Crystal & Symmetry & Theory & Result \\
\hline
trigonal Ge$_{2}$Bi$_{2}$Se$_{5}$ & P$\bar{3}$m1, No. 164 & r²SCAN+rVV10 & unit cell volume 233.3 Å³; number of atoms in the cell 9 \\
monoclinic La$_{4}$InSbSe$_{2}$ & P2/m, No. 10 & SevenNet-l3i5 (machine-learned potential) & unit cell volume 255.9 Å³; number of atoms in the cell 8; volume per atom 31.98 Å³ \\
tetragonal K$_{5}$AgO$_{2}$S & P4/mmm, No. 123 & r²SCAN+rVV10 & cell volume 243.3 Å³; number of atoms in the cell 9 \\
orthorhombic Ca$_{3}$PbS$_{4}$ & Pmmm, No. 47 & optB86b-vdW & unit cell volume 189.7 Å³; number of atoms in the cell 8 \\
monoclinic Ag$_{2}$NiMnO$_{4}$ & P2/m, No. 10 & r²SCAN+U & cell volume V 94.24 Å³; number of atoms in the cell 8 \\
orthorhombic Ba$_{2}$GdInSe$_{5}$ & Cmc2$_{1}$, No. 36 & RPBE & volume of the conventional unit cell 1176 Å³; number of formula units Z 4 \\
MgZn3S3Te & P3m1 & DFT-PBEsol & unit-cell volume (16 atoms) 355.0 Å³ \\
tetragonal barium ditelluride & I4/mmm, No. 139 & DFT-PBEsol & cell volume V (Z = 2) 229.0 Å³ \\
Ruddlesden–Popper Li$_{2}$SrNb$_{2}$O$_{7}$ & Cmcm, No. 63 & DFT-PBE & cell volume V (48 atoms) 577.6 Å³ \\
rhombohedral Mg$_{2}$TiSiO$_{6}$ & R3, No. 146 & DFT-PBE & volume of the conventional unit cell (hexagonal axes) 289.2 Å³; number of formula units Z 3 \\
monoclinic Ta$_{5}$W$_{5}$Mo$_{2}$ & C2/m, No. 12 & DFT-r2SCAN & conventional cell volume 398.4 Å³; number of atoms in the cell 24 \\
Ni3O3(OH) & C2/m & r²SCAN+U & conventional cell volume 287.7 Å³; number of atoms in the cell 32 \\
TiCoGe & P-62m & DFT-PBE & cell volume V (9 atoms) 124.2 Å³ \\
tetragonal TaRhCoZn & I$\bar{4}$m2, No. 119 & r²SCAN-L & unit cell volume 110.5 Å³; number of formula units Z 2; volume per atom 13.82 Å³ \\
orthorhombic NbCu$_{2}$CoAl$_{2}$ & Pmma, No. 51 & r²SCAN+rVV10 & unit-cell volume (Z = 2) 155.4 Å³ \\
orthorhombic PbMgSn$_{2}$Te$_{4}$ & Cmmm, No. 65 & DFT-r2SCAN & volume of the unit cell (16 atoms) 503.1 Å³; volume per atom 31.44 Å³ \\
Rb3SbS4 & Cmc21 & DFT-r2SCAN & unit-cell volume 1061 Å³; number of atoms in the cell 32 \\
Y2Pt4Al5 & Fmmm & DFT-r2SCAN & unit-cell volume 800.4 Å³; number of atoms in the cell 44 \\
Co4HfZrSi4 & Cmmm & MACE-MPA-0 (machine-learned potential) & unit-cell volume 270.6 Å³; number of formula units Z 2 \\
tetragonal ZrTiPd$_{2}$ & P4/mmm, No. 123 & SevenNet-l3i5 (machine-learned potential) & cell volume V (4 atoms) 69.84 Å³ \\
monoclinic BiCo$_{4}$O$_{8}$ & C2/m, No. 12 & r²SCAN+U & unit-cell volume 302.4 Å³; number of formula units Z 2; volume per atom 11.63 Å³ \\
hexagonal Mg$_{3}$PtGa$_{3}$Ge$_{2}$ & P$\bar{6}$2m, No. 189 & optB88-vdW & unit-cell volume (Z = 1) 167.4 Å³; volume per atom 18.60 Å³ \\
rhombohedral Zn$_{2}$InGaO$_{5}$ & R3m, No. 160 & r²SCANh & unit cell volume (hexagonal axes) 312.7 Å³; number of formula units Z 3 \\
Na2LiPb & F-43m & PET-OMAD-S (machine-learned potential) & unit-cell volume 396.6 Å³; number of formula units Z 4 \\
orthorhombic Pb$_{2}$SbAsO$_{4}$I$_{2}$ & Amm2, No. 38 & MACE-MPA-0+D3(BJ) (machine-learned potential) & volume of the unit cell (Z = 2) 422.7 Å³ \\
InB3N4 & P3m1 & PET-MAD-S 1.6 (machine-learned potential) & unit cell volume 63.62 Å³; number of atoms in the cell 8 \\
orthorhombic ZnSnPAs & I2$_{1}$2$_{1}$2$_{1}$, No. 24 & DFT-PBEsol & conventional cell volume 377.5 Å³; number of formula units Z 4 \\
monoclinic CaLa$_{2}$TiO$_{6}$ & P2$_{1}$/c, No. 14 & DFT-PBEsol & volume of the conventional unit cell 266.9 Å³; number of atoms in the cell 20 \\
orthorhombic Er$_{3}$Mn$_{11}$C$_{4}$ & Cmmm, No. 65 & DFT-PBE & conventional cell volume 437.8 Å³; number of formula units Z 2 \\
rhombohedral Cd$_{5}$Zn$_{3}$SSe$_{7}$ & R3m, No. 160 & DFT-PBEsol & unit cell volume (hexagonal axes) 1224 Å³; number of formula units Z 3 \\
orthorhombic KNa$_{8}$V$_{3}$O$_{3}$S$_{9}$ & Cmc2$_{1}$, No. 36 & DFT-HSE06 & unit cell volume (96 atoms) 2122 Å³ \\
tetragonal Ba$_{2}$CaGaO & P4/mmm, No. 123 & WC & unit-cell volume (Z = 1) 140.1 Å³; volume per atom 28.03 Å³ \\